First-principles data

We ran DFT (r2SCAN) on Zr5Si4 in P41212 and found that its net moment is 0.00 μB/formula unit.
We ran DFT (r2SCAN) on Zn2Zr4N in Fd-3m and found that its net magnetic moment is 0.00 μB per formula unit.
We ran HSEsol on CsCl-type rubidium bromide in Pm-3m and found that its net magnetisation is 0.00 μB per formula unit.
When AgIF4 in I4/mcm is calculated with r²SCAN+D4, the total spin moment is 0.00 μB/formula unit.
We ran DFT (r2SCAN) on MoTaSc2C4 in P6_3/mmc and found that its total spin moment is 0.00 μB per formula unit.
When sillenite-type AlBi12O20 is calculated with DFT (r2SCAN), the magnetic moment is 0.00 μB per formula unit.
When BiSn7Pd4 in R3m is calculated with DFT (r2SCAN), the total spin moment is 0.00 μB/formula unit.
We ran r²SCAN+rVV10 on Pt2SeBr2 in I-4m2 and found that its total spin moment is 0.00 μB per formula unit.
When Zn5Mn3 in Cmmm is calculated with r²SCAN+rVV10 (remark: the magnetic order is undecided), the total magnetic moment is 3.67 μB per formula unit.
When CaAgS2O8 in P-1 is calculated with DFT (r2SCAN), the magnetic moment is 0.00 μB/formula unit.
We ran r²SCAN+rVV10 on WSeS (tungsten sulfide selenide) in P-3m1 and found that its magnetic moment is 0.00 μB per formula unit.
We ran r²SCAN+rVV10 on SnAg4Li4 in I4/mmm and found that its net moment is 0.00 μB/formula unit.